DFT results

monoclinic Zn3Pd2Ti2 in C2/m was studied in r²SCAN, where its Vzz(Ti) equals 3.98 ×10²¹ V/m², its Ti quadrupolar asymmetry parameter ηQ equals 0.06, its magnitude of CQ(Ti) equals 23.7 MHz, its highest-frequency Ti NQR line equals 5.09 MHz, its Vzz(Pd) equals -6.01 ×10²¹ V/m² and its Pd quadrupolar asymmetry parameter ηQ equals 0.62.
Within r²SCAN, SrMg9Ga2 in I41/amd is found to have a Vzz(Sr) of -1.13 ×10²¹ V/m², a Sr quadrupolar asymmetry parameter ηQ of 0.00, a magnitude of CQ(Sr) of 8.31 MHz, a highest-frequency Sr NQR line of 1.39 MHz, a Vzz(Ga) of -3.09 ×10²¹ V/m² and a Ga quadrupolar asymmetry parameter ηQ of 0.88.
Within r²SCAN, Na2Ba2UO2S4 in P-1 is found to have a Vzz(Na) of 0.80 ×10²¹ V/m², a Na quadrupolar asymmetry parameter ηQ of 0.94, a magnitude of CQ(Na) of 2.00 MHz, a highest-frequency Na NQR line of 1.14 MHz, a Vzz(Ba) of 7.63 ×10²¹ V/m² and a Ba quadrupolar asymmetry parameter ηQ of 0.48.
MgInSb in Pnma was studied in r2SCAN+rVV10, where its Vzz(Mg) equals -0.46 ×10²¹ V/m², its Mg quadrupolar asymmetry parameter ηQ equals 0.80, its magnitude of CQ(Mg) equals 2.21 MHz, its highest-frequency Mg NQR line equals 0.604 MHz, its Vzz(In) equals 1.52 ×10²¹ V/m² and its In quadrupolar asymmetry parameter ηQ equals 0.33.
Within r2SCAN+rVV10, triclinic Sr(OH)Br·4H2O in P-1 is found to have a Vzz(Sr) of 5.03 ×10²¹ V/m², a Sr quadrupolar asymmetry parameter ηQ of 0.50, a magnitude of CQ(Sr) of 37.1 MHz, a highest-frequency Sr NQR line of 6.05 MHz, a Vzz(Br) of 2.98 ×10²¹ V/m² and a Br quadrupolar asymmetry parameter ηQ of 0.36.
tetragonal Al2Rh2La in I4/mmm was studied in r²SCAN, where its Vzz(La) equals 5.67 ×10²¹ V/m², its La quadrupolar asymmetry parameter ηQ equals 0.00, its magnitude of CQ(La) equals 28.2 MHz, its highest-frequency La NQR line equals 6.05 MHz, its Vzz(Rh) equals -6.50 ×10²¹ V/m² and its Rh quadrupolar asymmetry parameter ηQ equals 0.00.
Within r²SCAN, tetragonal Co3TaTi2 in P4/mmm is found to have a Vzz(Ti) of -0.40 ×10²¹ V/m², a Ti quadrupolar asymmetry parameter ηQ of 0.00, a magnitude of CQ(Ti) of 2.41 MHz, a highest-frequency Ti NQR line of 0.516 MHz, a Vzz(Ta) of 4.33 ×10²¹ V/m² and a Ta quadrupolar asymmetry parameter ηQ of 0.00.
triclinic Ti2RbBr8 in P-1 was studied in r2SCAN+U+rVV10, where its Vzz(Rb) equals -1.14 ×10²¹ V/m², its Rb quadrupolar asymmetry parameter ηQ equals 0.06, its magnitude of CQ(Rb) equals 3.69 MHz, its highest-frequency Rb NQR line equals 1.85 MHz, its Vzz(Ti) equals 3.70 ×10²¹ V/m² and its Ti quadrupolar asymmetry parameter ηQ equals 0.46.
Mg2IrAl in P63/mmc was studied in r²SCAN, where its Vzz(Mg) equals -0.97 ×10²¹ V/m², its Mg quadrupolar asymmetry parameter ηQ equals 0.00, its magnitude of CQ(Mg) equals 4.67 MHz, its highest-frequency Mg NQR line equals 1.40 MHz, its Vzz(Al) equals 5.31 ×10²¹ V/m² and its Al quadrupolar asymmetry parameter ηQ equals 0.00.
Within r²SCAN, tetragonal InY3 in I4/mmm is found to have a Vzz(In) of 3.77 ×10²¹ V/m², an In quadrupolar asymmetry parameter ηQ of 0.00, a magnitude of CQ(In) of 70.3 MHz and a highest-frequency In NQR line of 11.7 MHz.
Within r2SCAN+rVV10, CaMgAsI in R-3m is found to have a Vzz(I) of 2.24 ×10²¹ V/m², an I quadrupolar asymmetry parameter ηQ of 0.00, a magnitude of CQ(I) of 37.2 MHz and a highest-frequency I NQR line of 11.2 MHz.
Within r²SCAN, Ca2Pt4Ge3Si in P-4m2 is found to have a Vzz(Ca) of 0.71 ×10²¹ V/m², a Ca quadrupolar asymmetry parameter ηQ of 0.25, a magnitude of CQ(Ca) of 0.704 MHz, a highest-frequency Ca NQR line of 0.150 MHz, a Vzz(Si) of -2.51 ×10²¹ V/m² and a Si quadrupolar asymmetry parameter ηQ of 0.00.
Within r2SCAN+U+rVV10, monoclinic MnRb4Br7 in C2/m is found to have a Vzz(Mn) of 0.68 ×10²¹ V/m², a Mn quadrupolar asymmetry parameter ηQ of 0.22, a magnitude of CQ(Mn) of 5.44 MHz and a highest-frequency Mn NQR line of 1.62 MHz.
Within r²SCAN, hexagonal InRh2Ba in P63/mmc is found to have a Vzz(In) of 26.7 ×10²¹ V/m², an In quadrupolar asymmetry parameter ηQ of 0.00, a magnitude of CQ(In) of 499 MHz and a highest-frequency In NQR line of 83.1 MHz.
monoclinic AlZn2Ag2 in C2/c was studied in r²SCAN, where its Vzz(Ag) equals -0.92 ×10²¹ V/m², its Ag quadrupolar asymmetry parameter ηQ equals 0.63, its Vzz(Zn) equals 0.91 ×10²¹ V/m², its Zn quadrupolar asymmetry parameter ηQ equals 0.99, its magnitude of CQ(Zn) equals 2.69 MHz and its highest-frequency Zn NQR line equals 0.712 MHz.
Within r2SCAN+rVV10, CsCaTmBr6 in P312 is found to have a Vzz(Cs) of -3.06 ×10²¹ V/m², a Cs quadrupolar asymmetry parameter ηQ of 0.00, a magnitude of CQ(Cs) of 0.254 MHz, a highest-frequency Cs NQR line of 0.054 MHz, a Vzz(Ca) of 0.147 ×10²¹ V/m² and a Ca quadrupolar asymmetry parameter ηQ of 0.00.
Within r²SCAN, ScNiIrSi2 in I-4m2 is found to have a Vzz(Sc) of -0.17 ×10²¹ V/m², a Sc quadrupolar asymmetry parameter ηQ of 0.14, a magnitude of CQ(Sc) of 0.912 MHz, a highest-frequency Sc NQR line of 0.195 MHz and a Vzz(Ni) of -0.51 ×10²¹ V/m².
tetragonal Al2InRh3 in P4/mmm was studied in r²SCAN, where its Vzz(In) equals -5.25 ×10²¹ V/m², its In quadrupolar asymmetry parameter ηQ equals 0.00, its magnitude of CQ(In) equals 98.0 MHz, its highest-frequency In NQR line equals 16.3 MHz, its Vzz(Al) equals -0.09 ×10²¹ V/m² and its Al quadrupolar asymmetry parameter ηQ equals 0.00.
orthorhombic AlTlSiO4 in Pnma was studied in r²SCAN, where its Vzz(Si) equals 0.83 ×10²¹ V/m² and its Si quadrupolar asymmetry parameter ηQ equals 0.91.
Within r²SCAN, tetragonal Ni4CaP3 in P4/mmm is found to have a Vzz(Ca) of -0.33 ×10²¹ V/m², a Ca quadrupolar asymmetry parameter ηQ of 0.00, a magnitude of CQ(Ca) of 0.325 MHz, a highest-frequency Ca NQR line of 0.070 MHz, a Vzz(Ni) of -2.58 ×10²¹ V/m² and a Ni quadrupolar asymmetry parameter ηQ of 0.83.
monoclinic MgCa2Sr8 in C2/m was studied in r²SCAN, where its Vzz(Ca) equals 0.11 ×10²¹ V/m², its Ca quadrupolar asymmetry parameter ηQ equals 0.48, its magnitude of CQ(Ca) equals 0.105 MHz, its highest-frequency Ca NQR line equals 0.022 MHz, its Vzz(Mg) equals -0.42 ×10²¹ V/m² and its Mg quadrupolar asymmetry parameter ηQ equals 0.59.
Within r²SCAN, rhombohedral ZrSbP3O12 in R3c is found to have a Vzz(Zr) of 5.04 ×10²¹ V/m², a Zr quadrupolar asymmetry parameter ηQ of 0.00, a magnitude of CQ(Zr) of 21.4 MHz, a highest-frequency Zr NQR line of 6.43 MHz, a Vzz(Sb) of -0.44 ×10²¹ V/m² and a Sb quadrupolar asymmetry parameter ηQ of 0.00.
trigonal Ga2Cu2MgLa in P-3m1 was studied in r²SCAN, where its Vzz(La) equals -3.59 ×10²¹ V/m², its La quadrupolar asymmetry parameter ηQ equals 0.00, its magnitude of CQ(La) equals 17.9 MHz, its highest-frequency La NQR line equals 3.83 MHz, its Vzz(Mg) equals 0.17 ×10²¹ V/m² and its Mg quadrupolar asymmetry parameter ηQ equals 0.00.
Within r²SCAN, tetragonal ZnNi9Fe2 in P4/mmm is found to have a Vzz(Fe) of 0.12 ×10²¹ V/m², a Fe quadrupolar asymmetry parameter ηQ of 0.00, a Vzz(Zn) of 0.34 ×10²¹ V/m², a Zn quadrupolar asymmetry parameter ηQ of 0.00, a magnitude of CQ(Zn) of 1.00 MHz and a highest-frequency Zn NQR line of 0.300 MHz.
Within r²SCAN, orthorhombic UCuSr2S5 in Cmc21 is found to have a Vzz(Cu) of -4.79 ×10²¹ V/m², a Cu quadrupolar asymmetry parameter ηQ of 0.93, a magnitude of CQ(Cu) of 25.5 MHz and a highest-frequency Cu NQR line of 14.5 MHz.
Ba2InGa3Sn4 in P-4m2 was studied in r²SCAN, where its Vzz(Ba) equals -0.44 ×10²¹ V/m², its Ba quadrupolar asymmetry parameter ηQ equals 0.10, its magnitude of CQ(Ba) equals 2.54 MHz, its highest-frequency Ba NQR line equals 1.27 MHz, its Vzz(In) equals -5.66 ×10²¹ V/m² and its In quadrupolar asymmetry parameter ηQ equals 0.00.
rhombohedral CsCaN3O6 in R3 was studied in r²SCAN, where its Vzz(Cs) equals -0.90 ×10²¹ V/m², its Cs quadrupolar asymmetry parameter ηQ equals 0.00, its magnitude of CQ(Cs) equals 0.074 MHz, its highest-frequency Cs NQR line equals 0.016 MHz, its Vzz(Ca) equals -0.37 ×10²¹ V/m² and its Ca quadrupolar asymmetry parameter ηQ equals 0.00.
tetragonal TiTl2BrCl5 in I4mm was studied in r2SCAN+rVV10, where its Vzz(Br) equals 13.8 ×10²¹ V/m², its Br quadrupolar asymmetry parameter ηQ equals 0.00, its magnitude of CQ(Br) equals 103 MHz and its highest-frequency Br NQR line equals 51.5 MHz.
Within r²SCAN, orthorhombic AlCu3Ba4 in Pmm2 is found to have a Vzz(Al) of -1.79 ×10²¹ V/m², an Al quadrupolar asymmetry parameter ηQ of 0.50, a magnitude of CQ(Al) of 6.34 MHz and a highest-frequency Al NQR line of 1.82 MHz.
Within r2SCAN+rVV10, monoclinic Tl6IBr3F2 in C2/m is found to have a Vzz(I) of -19.7 ×10²¹ V/m², an I quadrupolar asymmetry parameter ηQ of 0.16, a magnitude of CQ(I) of 327 MHz, a highest-frequency I NQR line of 97.7 MHz, a Vzz(F) of 1.64 ×10²¹ V/m² and a F quadrupolar asymmetry parameter ηQ of 0.17.
orthorhombic Mn5Ti6Si in Pmmn was studied in r²SCAN, where its Vzz(Si) equals 0.61 ×10²¹ V/m² and its Si quadrupolar asymmetry parameter ηQ equals 0.80.
monoclinic Bi5GaPd4 in C2/m was studied in r²SCAN, where its Vzz(Ga) equals 10.5 ×10²¹ V/m², its Ga quadrupolar asymmetry parameter ηQ equals 0.01, its magnitude of CQ(Ga) equals 43.2 MHz and its highest-frequency Ga NQR line equals 21.6 MHz.